Within PET-OMAD-S (machine-learned potential), MgH2WO5 (P-1) is found to have a unit-cell volume of 213.7 Å³ and a number of atoms in the cell of 18.
the copper iodide CuI<sub>3</sub> (Cm, monoclinic) was studied in r²SCAN+rVV10, where its unit-cell volume equals 269.6 Å³ and its number of formula units Z equals 2.
Within CHGNet 0.3.0+D3(BJ) (machine-learned potential), the strontium nickel platinum oxide Sr<sub>2</sub>NiPtO<sub>6</sub> (P-3m1, trigonal) is found to have a unit cell volume of 128.7 Å³, a number of formula units Z of 1 and a volume per atom of 12.87 Å³.
Within DFT (r2SCAN), the hafnium zirconium oxide HfZr<sub>3</sub>O<sub>8</sub> (Amm2, orthorhombic) is found to have a unit cell volume of 269.1 Å³ and a number of formula units Z of 2.
intermetallic Ba<sub>8</sub>In<sub>3</sub> (Pm-3m, cubic) was studied in DFT (r2SCAN), where its volume of the unit cell (11 atoms) equals 603.9 Å³.
Within DFT (r2SCAN), Cs2TlGeTe4 (C2) is found to have a cell volume (Z = 4) of 1328 Å³.
Cs3Ti2Cl9 (P63/mmc) was studied in r²SCAN+rVV10, where its unit cell volume equals 799.4 Å³ and its number of atoms in the cell equals 28.
Within DFT (r2SCAN), K<sub>3</sub>P<sub>7</sub>S<sub>19</sub> (P1, triclinic) is found to have a volume of the conventional unit cell of 739.8 Å³ and a number of atoms in the cell of 29.
Within DFT (r2SCAN), La2Mg6Sn3 (P-62m) is found to have a volume of the unit cell (Z = 1) of 291.3 Å³.
the scandium bismuth arsenide Sc<sub>2</sub>BiAs (R-3m, rhombohedral) was studied in DFT (r2SCAN), where its cell volume (hexagonal axes) equals 284.1 Å³ and its number of atoms in the cell equals 12.
the calcium niobium vanadium oxide CaNbVO<sub>6</sub> (Cm, monoclinic) was studied in hybrid DFT (HSE06), where its cell volume equals 234.0 Å³ and its number of formula units Z equals 2.
Within DFT-PBE, the rhodium germanide RhGe (Pnma, orthorhombic) is found to have a cell volume V of 124.3 Å³, a number of formula units Z of 4 and a volume per atom of 15.54 Å³.